Calculated properties

MgIBr [C2/m] | r2SCAN+rVV10 | energy above hull 10 meV/atom | cohesive energy 3.04 eV/atom | density 4.18 g/cm³ | formation energy with spin-orbit coupling -1.445 eV/atom